Computed values

formula & space group & functional & result \\
\hline
CsHg & Pm-3m & optB88-vdW & cell volume V (2 atoms) 94.09 Å³ \\
orthorhombic BeCO3 & Pma2, No. 28 & PBE0 & cell volume V (20 atoms) 205.0 Å³ \\
orthorhombic NiHfB2 & Pnma, No. 62 & r2SCAN & unit-cell volume 162.2 Å³; number of atoms in the cell 16 \\
orthorhombic Ca2SrBaSi2 & Pmn21, No. 31 & PBEsol & cell volume 366.0 Å³; number of formula units Z 2; volume per atom 30.50 Å³ \\
tetragonal Sn2Co2BaN & I4/mmm, No. 139 & r2SCAN & unit cell volume 236.9 Å³; number of formula units Z 2; volume per atom 19.74 Å³ \\
B2 RhY & Pm-3m, No. 221 & revPBE+D3 & volume of the conventional unit cell (Z = 1) 38.46 Å³ \\
hexagonal AuCu5 & P-62m, No. 189 & r2SCAN & unit cell volume 75.36 Å³; number of formula units Z 1; volume per atom 12.56 Å³ \\
fluorite-type CoSi2 & - & SevenNet-0 (machine-learned potential) & conventional cell volume (Z = 4) 154.2 Å³ \\
Ba4ZnCd & Cmmm & HSE06 & cell volume V (12 atoms) 558.8 Å³; volume per atom 46.57 Å³ \\
CsRb2LuCl6 & Fm-3m & r²SCAN0 & unit-cell volume (Z = 4) 1557 Å³ \\
Fe4Ni & C2/m & PET-OMat-S (machine-learned potential) & cell volume V (10 atoms) 115.0 Å³ \\
rhombohedral NbTa3TiC5 & R3m, No. 160 & SevenNet-l3i5 (machine-learned potential) & unit cell volume (hexagonal axes) 332.6 Å³; number of atoms in the cell 30; volume per atom 11.09 Å³ \\
monoclinic ZnCu2SiSe2S2 & Pc, No. 7 & r2SCAN & unit cell volume (Z = 2) 311.8 Å³ \\
triclinic CrKO3F & P1, No. 1 & r2SCAN & volume of the unit cell (12 atoms) 192.5 Å³ \\
orthorhombic AlS & Pnnm, No. 58 & PET-MAD-S 1.6 (machine-learned potential) & unit cell volume (Z = 4) 183.0 Å³ \\
orthorhombic Ti2MnO5 & Cmcm, No. 63 & PBE & unit cell volume 381.8 Å³; number of atoms in the cell 32; volume per atom 11.93 Å³ \\